Simulation summary

Q: What does r2SCAN, with independent particles give for cubic Ni21Ga2B6 in Fm-3m?
A: The film's extinction coefficient k at 193 nm is 1.97, the film's refractive index n at 193 nm is 1.49 and the thickness for an optical density of 3 at 193 nm is 55 nm.

Task: estimate the r2SCAN, with independent particles result for orthorhombic ScPdGa in Pnma.
Answer: film's extinction coefficient k at 193 nm 1.84 and film's refractive index n at 193 nm 1.19

Task: estimate the r2SCAN+U with the gap of HSE06, with independent particles result for triclinic Li2Cu5Si4O14 in P-1.
Answer: film's extinction coefficient k at 193 nm 0.29 and film's refractive index n at 193 nm 1.81

Q: What does r2SCAN with the gap of HSE06, with independent particles give for rhombohedral Ba3CaSi8 in R32?
A: The film's extinction coefficient k at 193 nm is 2.22 and the film's refractive index n at 193 nm is 0.99.